compound; space group; functional; E(VB) − E(VB−1) [eV]
K2Li4UO6; P-3m1, No. 164; DFT-r2SCAN; 0.00